{"compound": "tetragonal HfTa₂N", "space_group": "P4/nmm", "method": "r2SCAN", "shear elastic modulus [GPa]": 84, "Young's modulus of elasticity [GPa]": 225}